Calculated properties

Compound  Space group  System  Theory  Remark  Result
HfNbSnC  P-3m1  -  HSE06  -  lowest zone-center optical phonon frequency (negative if imaginary) 66.02 cm⁻¹
Ca<sub>2</sub>AuBi  Fm-3m  (001) biaxial strain, ε = -2.25%  HSE06  -  lowest zone-center optical phonon frequency (negative if imaginary) 36.83 cm⁻¹
BaMg2As2O8  R-3  at 1.5 GPa  r2SCAN+D4  -  lowest zone-center optical phonon frequency (negative if imaginary) 92.96 cm⁻¹; average electronic part of the relative permittivity 3.047; mean long-wavelength refractive index 1.746; optical birefringence (extraordinary minus ordinary) -0.018
InGa<sub>3</sub>P<sub>3</sub>Sb  R3m  -  GAM  -  lowest zone-center optical phonon frequency (negative if imaginary) 46.75 cm⁻¹
Ga<sub>5</sub>AlN<sub>6</sub>  P3m1  -  PBEsol  -  lowest zone-center optical phonon frequency (negative if imaginary) 75.90 cm⁻¹; average electronic part of the relative permittivity 5.721; mean long-wavelength refractive index 2.392; optical birefringence (extraordinary minus ordinary) -0.006
BiGaSeO<sub>6</sub>  P312  -  r2SCAN+D3(BJ)  -  lowest zone-center optical phonon frequency (negative if imaginary) 99.98 cm⁻¹; average electronic part of the relative permittivity 4.986; mean long-wavelength refractive index 2.233; optical birefringence (extraordinary minus ordinary) 0.039
ScNiF<sub>6</sub>  R-3  at a pressure of 3 GPa  PBEsol  doubtful  lowest zone-center optical phonon frequency (negative if imaginary) -47.40 cm⁻¹
Zr<sub>2</sub>PdAl<sub>3</sub>  R-3m  under uniaxial strain of +3% in the [1-100] direction, other dimensions fixed  PBEsol  -  lowest zone-center optical phonon frequency (negative if imaginary) 106.4 cm⁻¹
HfZrMoGa  P4mm  -  SevenNet-0 (machine-learned potential)  -  lowest zone-center optical phonon frequency (negative if imaginary) 102.0 cm⁻¹
tetragonal perovskite SrRuO<sub>3</sub>  I4/mcm  -2% uniaxial deformation along [001]  PBEsol  doubtful  lowest zone-center optical phonon frequency (negative if imaginary) -66.73 cm⁻¹
MgHg<sub>2</sub>Zn<sub>2</sub>Se<sub>5</sub>  I-4m2  -  HSE06  -  lowest zone-center optical phonon frequency (negative if imaginary) 24.89 cm⁻¹
B2 CoFe  Pm-3m  +1.2% biaxial strain in the (110) plane  r2SCAN  -  lowest zone-center optical phonon frequency (negative if imaginary) 263.9 cm⁻¹
SnSi<sub>6</sub>C  P3m1  at a pressure of 5 GPa  PET-MAD-S 1.6 (machine-learned potential)  -  lowest zone-center optical phonon frequency (negative if imaginary) 60.34 cm⁻¹
Mg<sub>2</sub>Al<sub>2</sub>Te<sub>4</sub>Se  P-3m1  +1% uniaxial deformation along [1-100]  HSE06+D3  doubtful: the cell may not be fully relaxed  lowest zone-center optical phonon frequency (negative if imaginary) 26.47 cm⁻¹
Y<sub>2</sub>C<sub>3</sub>N<sub>6</sub>  C2/m  (001) biaxial strain, ε = -3%  HSE06  -  lowest zone-center optical phonon frequency (negative if imaginary) 117.2 cm⁻¹
CuSb<sub>2</sub>  Pnnm  -  PET-OMAD-S (machine-learned potential)  -  lowest zone-center optical phonon frequency (negative if imaginary) 64.39 cm⁻¹
YNiGa  P6<sub>3</sub>/mmc  -  r2SCAN  -  lowest zone-center optical phonon frequency (negative if imaginary) 82.09 cm⁻¹
GaAlB<sub>2</sub>P<sub>4</sub>  Amm2  (001) biaxial strain, ε = -3%  PBEsol+D3(BJ)  -  lowest zone-center optical phonon frequency (negative if imaginary) 82.52 cm⁻¹
Na<sub>2</sub>Li<sub>2</sub>SrP<sub>2</sub>  R-3m  -  MACE-MPA-0 (machine-learned potential)  -  lowest zone-center optical phonon frequency (negative if imaginary) 93.79 cm⁻¹
NiAs-type FeTe  -  -  PBEsol  -  lowest zone-center optical phonon frequency (negative if imaginary) 142.1 cm⁻¹
Ga<sub>5</sub>Al<sub>2</sub>As<sub>4</sub>Sb<sub>3</sub>  R3m  -  PBEsol  -  lowest zone-center optical phonon frequency (negative if imaginary) 29.60 cm⁻¹
SrZnInGe2  Imm2  -  PBEsol  -  lowest zone-center optical phonon frequency (negative if imaginary) 60.79 cm⁻¹; electron-phonon mass enhancement parameter λ 0.439; conduction-electron mean free path at 300 K 8.775 nm
TiAl3-type Pd3In  I4/mmm  +2% biaxial strain in the (110) plane  SOGGA  -  lowest zone-center optical phonon frequency (negative if imaginary) 134.7 cm⁻¹
TaGaAl<sub>2</sub>  I4/mmm  -  PET-OMat-S (machine-learned potential)  -  lowest zone-center optical phonon frequency (negative if imaginary) 106.1 cm⁻¹